Calculated properties

ordered Sr0.5Ca0.5Zn2Bi2 (C2/m); rMS-RPBEl (remark: doubtful: it includes the strain energy of another functional's geometry); enthalpy of mixing ΔH_mix from the P-3m1 end members CaZn2Bi2 and SrZn2Bi2 2.506 meV per atom